* Pt2W5Mo (C2/m, monoclinic): r2SCAN meta-GGA unit cell volume 251.5 Å³, number of formula units Z 2